[r²SCAN] cubic Sc2Ir in Fd-3m, no. 227: mean Bader charge on scandium atoms = 1.36 e, mean Bader charge on iridium atoms = -2.52 e
[r²SCAN] tetragonal Zr2Pt2InBi in I-42d, no. 122: mean Bader charge on zirconium atoms = 1.73 e, mean Bader charge on platinum atoms = -1.82 e, mean Bader charge on indium atoms = 0.26 e, mean Bader charge on bismuth atoms = -0.09 e
[r2SCAN+rVV10] hexagonal BaPdAs in P6_3/mmc, no. 194: mean Bader charge on barium atoms = 1.31 e, mean Bader charge on palladium atoms = -0.51 e, mean Bader charge on arsenic atoms = -0.80 e
[r²SCAN] monoclinic Na2Ag2HfSe4 in C2/m, no. 12: mean Bader charge on sodium atoms = 0.87 e, mean Bader charge on silver atoms = 0.21 e, mean Bader charge on hafnium atoms = 2.13 e, mean Bader charge on selenium atoms = -1.07 e
[r²SCAN] tetragonal Nd5Ga3 in I4/mcm, no. 140: mean Bader charge on neodymium atoms = 1.05 e, mean Bader charge on gallium atoms = -1.75 e
[r²SCAN] triclinic Au7In3 in P-1, no. 2: mean Bader charge on gold atoms = -0.37 e, mean Bader charge on indium atoms = 0.87 e
[r²SCAN] cubic Cs3Cd4F12 in Im-3m, no. 229: mean Bader charge on cesium atoms = 0.92 e, mean Bader charge on cadmium atoms = 1.56 e, mean Bader charge on fluorine atoms = -0.75 e
[r²SCAN] rhombohedral PrZr3F15 in R3m, no. 160: mean Bader charge on praseodymium atoms = 2.49 e, mean Bader charge on zirconium atoms = 2.92 e, mean Bader charge on fluorine atoms = -0.75 e